{"formula": "lithium hexafluorogermanate (Li2GeF6)", "sg": "P4_2/mnm, tetragonal", "xc": "r2SCAN", "isochoric heat capacity (50 K) [J/(mol K)]": 21.6, "isochoric heat capacity (100 K) [J/(mol K)]": 68.4, "isochoric heat capacity (200 K) [J/(mol K)]": 142.2, "isochoric heat capacity (298 K) [J/(mol K)]": 177.3, "isochoric heat capacity (600 K) [J/(mol K)]": 210.6, "isochoric heat capacity (1000 K) [J/(mol K)]": 219.6}
{"formula": "Ca6Cu2Ag", "sg": "Immm", "xc": "r2SCAN", "energy above hull [meV/atom]": 44, "cohesive energy [eV/atom]": 2.66, "states at Fermi level [per eV per atom]": 0.78, "unenhanced Sommerfeld coefficient [mJ/(mol K²)]": 16.47, "density [g/cm³]": 2.97}
{"formula": "AgCu2O2(SO4)2", "sg": "C2/m, monoclinic", "xc": "r2SCAN", "energy above hull [meV/atom]": 147, "cohesive energy [eV/atom]": 3.87, "states at Fermi level [per eV per atom]": 0.06, "unenhanced Sommerfeld coefficient [mJ/(mol K²)]": 2.2, "density [g/cm³]": 4.29}
{"formula": "Sr2Ir7In12", "sg": "P-6, hexagonal", "xc": "r2SCAN", "energy above hull [meV/atom]": 31, "cohesive energy [eV/atom]": 4.25, "states at Fermi level [per eV per atom]": 0.51, "unenhanced Sommerfeld coefficient [mJ/(mol K²)]": 25.4, "density [g/cm³]": 10.86, "formation energy with spin-orbit coupling [eV/atom]": -0.314}